We ran r2SCAN+U+rVV10 on Co2P3O10 in P-1 and found that its magnetic moment is 0.00 μB/formula unit.
When Ag3Au3In in R3 is calculated with r²SCAN, the net moment is 0.00 μB/formula unit.
We ran HSE06 on HoTlSe2 in R-3m (remark: other calculations of this phase find no net moment) and found that its total spin moment is 4.0 μB/formula unit.
When cubic CdO2 in Pa-3 is calculated with HSE06, the total spin moment per formula unit is 0.00 μB.
We ran PBE on Sc2IrAuSb2 in #122 and found that its net moment is 0.00 μB/formula unit.
When PbHgO3 in #167 is calculated with r²SCAN, the total spin moment per formula unit is 0.00 μB.
We ran PBEsol+D3(BJ) on EuFCl in P4/nmm and found that its total magnetic moment is 7.00 μB per formula unit.
When RbAuBr3Cl in #7 is calculated with r2SCAN+rVV10, the total spin moment per formula unit is 0.00 μB.
We ran HSE06 on Pb5Ta4O15 in R-3m and found that its magnetic moment is 0.00 μB per formula unit.
We ran r²SCAN on Na2Sb(AsF6)F6 in #148 and found that its magnetic moment is 0.00 μB/formula unit.
We ran r2SCAN+U on NaNbF6 in #225 and found that its total spin moment is 0.00 μB/formula unit.
When Ag2MnSnTe4 in #31 is calculated with r2SCAN+rVV10, the total spin moment is 0.00 μB per formula unit.
We ran r2SCAN+D4 on SbAsCl5F3 in P-1 and found that its net moment per formula unit is 0.00 μB.
We ran r2SCAN+D4 on ScBr in #166 (remark: the magnetic order is undecided) and found that its net magnetic moment is 0.85 μB/formula unit.
We ran r²SCAN on Hf5N2 in #15 and found that its magnetic moment per formula unit is 0.00 μB.
We ran revPBE on Sc2Fe17C3 in R-3m (remark: another spin order may be lower) and found that its net moment per formula unit is 29.83 μB.
We ran r2SCAN+rVV10 on MgBe3Po2Te2 in #156 and found that its total magnetic moment is 0.00 μB per formula unit.
When Gd(OH)3 in P63/m is calculated with r²SCAN, the net magnetic moment is 0.00 μB/formula unit.
We ran r²SCAN on Ca2Th4P5 in #139 and found that its magnetic moment is 0.00 μB per formula unit.
We ran r²SCAN on Ba3PuTi2O9 in P-3m1 and found that its net magnetisation is 0.00 μB per formula unit.
When VTe2 in P-6m2 is calculated with vdW-DF-cx (remark: other calculations of this phase find no net moment), the total magnetic moment is 0.92 μB per formula unit.
We ran PBEsol on CoTi2Se4 in #12 and found that its magnetic moment per formula unit is 0.47 μB.
When YFe3 in #166 is calculated with rVV10, the net magnetic moment is 5.05 μB per formula unit.
When ZrTi2Nb2N5 in #187 is calculated with r²SCAN (remark: the magnetic order is undecided), the magnetic moment is 0.69 μB per formula unit.